Simulation summary

Task: estimate the BLYP result for orthorhombic ordered Mg0.4Zn0.6O (Imm2, no. 44).
Answer: electron band mass 0.26 m_0

Q: What does DFT-PBEsol give for a neutral Si vacancy in Co5Si3 (P63/mcm) (32-atom cell, Co-rich)?
A: The ΔEf is 1.61 eV.

Task: estimate the DFT (r2SCAN) result for BiThNTe2 (P4/nmm).
Answer: r2SCAN gap without SOC 0.39 eV

Q: What does MS-B86bl give for tetragonal ordered PtAl0.5Ga0.5Ge (P-4m2, no. 115) (remark: doubtful)?
A: The electronic DOS in a window of about ±0.4 eV centered on the Fermi energy is 0.345 states/eV per atom.

Q: What does hybrid DFT (HSE06) give for tetragonal yttrium silver telluride YAgTe2 (P-42_1m, no. 113)?
A: The calculated bandgap is 1.44 eV.

Q: What does r2SCAN+rVV10 give for monoclinic manganese niobium sulfide Mn2NbS6 (C2/m, no. 12)?
A: The formation energy per atom is -0.89 eV/atom.

Task: estimate the DFT (r2SCAN) result for V6InGa (P4/mmm).
Answer: magnetization M 0.00 μB/atom

Q: What does r2SCAN+rVV10 give for monoclinic (N2H6)(HPO3F)2 (C2/c, no. 15)?
A: The effective mass of holes in the b direction is 2.3 m_0 and the hole mass parallel to the c-axis is 3.2 m_0.

Task: estimate the DFT (r2SCAN) result for tetragonal Rh4Pt5Zn intermetallic (P4/mmm, no. 123).
Answer: rhodium 4d occupation number per atom 8.2, occupied Rh 4d band center relative to the Fermi level -2.82 eV, platinum 5d occupation number per atom 8.9, occupied Pt 5d band center relative to the Fermi level -3.71 eV, zinc 3d occupation number per atom 10 and occupied Zn 3d band center relative to the Fermi level -7.38 eV

Task: estimate the OFR2 result for tetragonal CrFeCoRu intermetallic (I-4m2, no. 119) (superlattice with 1/1 periodicity) (remark: doubtful).
Answer: magnetization M 0.06 μB/atom

Task: estimate the DFT (r2SCAN) result for Mo4Pd (Fmmm) (remark: without LO-TO splitting).
Answer: maximum zone-center phonon frequency (no LO-TO splitting) 262 1/cm

Task: estimate the DFT (r2SCAN) result for tetragonal nickel gallium arsenide Ni6GaAs (P4/mmm, no. 123).
Answer: magnetization M 0.05 μB/atom

Task: estimate the DFT (r2SCAN) result for Sc3ZrCo4 (P4/mmm).
Answer: unscreened plasma energy of the conduction electrons 4.61 eV, minimum Drude plasma frequency over polarization directions 4.54 eV, first (lowest) plasmon energy 14.05 eV, fraction of incident sunlight absorbed by an opaque specimen 50 %, VLT (10 nm film) 24 % and width of the energy range where the principal components of Re ε differ in sign 0.00 eV

Task: estimate the DFT (r2SCAN) result for monoclinic LaMg9Ni3 intermetallic (C2/m, no. 12).
Answer: optical reflectivity R at 450 nm 62 %, optical reflectivity R at 550 nm 66 %, optical reflectivity R at 633 nm 62 % and optical reflectivity R at 650 nm 62 %

Task: estimate the r2SCAN+rVV10 with HSE06 band edges result for Fm-3m LiCl(100) on Pnma Ba3GeO(010).
Answer: valence band offset (film relative to the substrate) -6.49 eV and conduction band offset (film relative to the substrate) 0.82 eV

Q: What does DFT (r2SCAN) give for tetragonal cerium tin oxide Ce2SnO2 (I4/mmm, no. 139)?
A: The tin electric field gradient (Vzz) is -24.8 ×10²¹ V/m², the EFG asymmetry parameter η at the Sn site is 0.00, the oxygen electric field gradient (Vzz) is 0.53 ×10²¹ V/m², the EFG asymmetry parameter η at the O site is 0.00, the abs(CQ) for O is 0.328 MHz and the highest ν_NQR(O) is 0.099 MHz.

Q: What does r2SCAN+U+rVV10 shifted to the HSE06 gap give for tetragonal potassium manganese chloride K3MnCl5 (I4/mcm, no. 140)?
A: The long-wavelength refractive index is 1.63, the high-frequency dielectric constant is 2.67, the n(589 nm) is 1.65, the optical birefringence (λ → ∞) is 0.011, the birefringence (λ = 589 nm) is 0.012 and the Vd is 45.

Task: estimate the r2SCAN0 result for full-Heusler Pd2HfGa.
Answer: magnetization M 0.00 μB/atom

Q: What does DFT (r2SCAN) give for rhombohedral gold indium sulfide AuInS2 (R-3m, no. 166) (ε_[0001] = +1%, uniaxial)?
A: The lattice parameter a is 3.866 Å, the cell length c is 22.12 Å, the mass per unit volume is 6.538 g/cm³, the mean nearest-neighbour (NN) spacing is 2.378 Å, the minimum first-shell distance around In is 2.631 Å and the d_max from In to its first coordination shell is 2.631 Å.

Q: What does r2SCAN+rVV10 give for orthorhombic DySI (Pmmn, no. 59) (300 K)?
A: The phonon frequency below which 50% of the heat is carried is 54 1/cm and the phonon frequency below which 90% of the heat is carried is 228 1/cm.

Q: What does DFT (r2SCAN) give for Ba2FeIr3O12 (R-3m)?
A: The N(EF) including spin-orbit coupling is 0.29 per eV per atom.

Q: What does DFT (r2SCAN) give for rhombohedral BaCa2Mg2In2 intermetallic (R-3m, no. 166)?
A: The formation energy per atom is -0.38 eV/atom.

Task: estimate the hybrid DFT (HSE06) result for tetragonal cesium silver fluoride Cs2AgF6 (I4/mmm, no. 139).
Answer: highest Ag on-site moment magnitude within atom-centered spheres 0.38 Bohr magnetons and highest F on-site moment magnitude within atom-centered spheres 0.17 Bohr magnetons

Q: What does DFT (r2SCAN) give for cubic Ta24W7Pt intermetallic (Fm-3m, no. 225)?
A: The bulk modulus B is 229 GPa.

Task: estimate the DFT (r2SCAN) result for cubic lanthana.
Answer: elastic shear modulus 42.6 GPa, E 114 GPa, lateral contraction ratio ν 0.34, mass per unit volume 5.87 g/cm³, incompressibility K 119 GPa and universal elastic anisotropy (AU) 0.17
When it is measured, the density is 5.898 g/cm³ (cubic). When La2O3 (A-type hexagonal, P-3m1) is measured, the bulk modulus is 113 GPa.

Q: What does r2SCAN with HSE06 band edges give for a native O interstitial in monoclinic Rb2Bi2(SeO3)3F2 (Cm, no. 8) (remark: further charges may be stable)?
A: The E(+1/0) - E_VBM is 0.84 eV and the E_CBM - E(+1/0) is 3.69 eV.

Task: estimate the DFT (r2SCAN) result for β-magnesium sulphate.
Answer: max. phonon frequency 1312 1/cm, highest zone-center longitudinal optical phonon frequency 1312 1/cm, mean phonon frequency 522 1/cm, ΘD from the first moment of the phonon DOS 1001 K, maximum phonon gap 289 1/cm and energy of zero-point lattice vibrations 97.0 meV/atom

Q: What does DFT (r2SCAN) give for orthorhombic W2MoCo3 intermetallic (Pmm2, no. 25) (1.5 GPa)?
A: The lattice parameter a is 2.667 Å, the b lattice parameter is 3.530 Å, the cell length c is 8.224 Å, the mass per unit volume is 13.73 g/cm³, the mean nearest-neighbour (NN) spacing is 2.541 Å and the minimum first-shell distance around Mo is 2.597 Å.

Task: estimate the r2SCAN+rVV10 result for In2SeS2 (I41md).
Answer: incompressibility K 20.4 GPa

Task: estimate the DD-RSH-CAM result for a vacancy on the S sublattice in monoclinic sodium copper zirconium sulfide Na2Cu2ZrS4 (C2/m, no. 12) (Wyck. 4i, x/a = 0.2, y/b = 0, z/c = 0.2) (remark: further charges may be stable).
Answer: E(+2/0) - E_VBM 0.98 eV and E_CBM - E(+2/0) 0.14 eV

Q: What does DFT (LDA) give for L12 ZrRh3 (Pm-3m) (remark: without LO-TO splitting)?
A: The maximum zone-center phonon frequency (no LO-TO splitting) is 223 1/cm.

Task: estimate the r2SCAN+rVV10 result for orthorhombic cesium copper niobium selenide Cs2CuNbSe4 (Fddd, no. 70) (300 K).
Answer: lattice thermal conductivity (κl) along [100] 1.6 W m-1 K-1, lattice thermal conductivity κl in the b direction 0.61 W m-1 K-1 and lattice thermal conductivity along the c axis 0.30 W m-1 K-1